the La₄Rh₃/O-terminated diamond(100) contact was studied in r²SCAN, where its interfacial energy σ equals -4.37 J/m^2.
the Re₂P/Si(100) contact was studied in r²SCAN, where its interfacial energy σ equals 1.51 J/m^2.
the Sn₄As₃/α-Ga₂O₃(0001) contact was studied in r²SCAN, where its interfacial energy σ equals 1.21 J/m^2.
the Ta₃B₄/InAlAs₂(001) contact was studied in r²SCAN, where its interfacial energy σ equals 1.82 J/m^2.
Within r²SCAN, Ti3Pt5 on ZnO(000-1) is found to have an interfacial energy σ of 0.42 J/m^2.
the NiSi₂/ZnS(001) contact was studied in r²SCAN, where its interfacial energy σ equals 0.52 J/m^2.
Within r²SCAN, the LaRh₂/AlSb(110) contact is found to have an interfacial energy σ of -0.02 J/m^2.
the CuAl/4H-SiC(0001̄) contact was studied in r²SCAN, where its interfacial energy σ equals 1.97 J/m^2.
Within r²SCAN, Ni4B3 on H-terminated diamond(001) is found to have an interfacial energy σ of 2.23 J/m^2.
the VSi₂/AlAs(001) contact was studied in r²SCAN, where its interfacial energy σ equals 1.95 J/m^2.
Within r²SCAN, the AuCu/GaN(0001) contact is found to have an interfacial energy σ of 1.36 J/m^2.
Within r²SCAN, ZrGe2 on AlN(000-1) is found to have an interfacial energy σ of 1.76 J/m^2.
Zr2Si on CdSe(000-1) was studied in r²SCAN, where its interfacial energy σ equals -0.17 J/m^2.
the WP₂/3C-SiC(110) contact was studied in r²SCAN, where its interfacial energy σ equals 2.65 J/m^2.
WRh3 on InGaP2(001) was studied in r²SCAN, where its interfacial energy σ equals -0.07 J/m^2.
Within r²SCAN, the RhGe/ZnO(101̄0) contact is found to have an interfacial energy σ of 1.57 J/m^2.
the Ti₃SiC₂/GaAs(100) contact was studied in r²SCAN, where its interfacial energy σ equals -0.63 J/m^2.
the V₂B₃/Si(100) contact was studied in r²SCAN, where its interfacial energy σ equals 1.86 J/m^2.
Within r²SCAN, the V₂AlC/AlGaN₂(101̄0) contact is found to have an interfacial energy σ of 0.27 J/m^2.
the PdAs₂/ZnSe(001) contact was studied in r²SCAN, where its interfacial energy σ equals 1.14 J/m^2.
the TiSi₂/GaAs(110) contact was studied in r²SCAN, where its interfacial energy σ equals 1.23 J/m^2.
V on AlN(10-10) was studied in r²SCAN, where its interfacial energy σ equals 2.21 J/m^2.
Within r²SCAN, the Ni₃Sn₄/c-BN(110) contact is found to have an interfacial energy σ of 3.66 J/m^2.
the Nb₃Ga₂/SiGe(110) contact was studied in r²SCAN, where its interfacial energy σ equals 0.98 J/m^2.
the Gd₃Si₅/InGaP₂(001) contact was studied in r²SCAN, where its interfacial energy σ equals -0.331 J/m^2.
Within r²SCAN, the ZrNi₃/GaN(101̄0) contact is found to have an interfacial energy σ of 0.46 J/m^2.
GdSi on InAs(001) was studied in r²SCAN, where its interfacial energy σ equals -0.59 J/m^2.
ScIr2 on diamond(001) was studied in r²SCAN, where its interfacial energy σ equals 3.66 J/m^2.
TaC on β-Ga2O3(001) was studied in r²SCAN, where its interfacial energy σ equals 0.82 J/m^2.
Within r²SCAN, Nb3Te on AlN(0001) is found to have an interfacial energy σ of 2.24 J/m^2.
La2Ni3 on AlP(110) was studied in r²SCAN, where its interfacial energy σ equals -1.06 J/m^2.
Within r²SCAN, the Cu/InGaP₂(001) contact is found to have an interfacial energy σ of 1.04 J/m^2.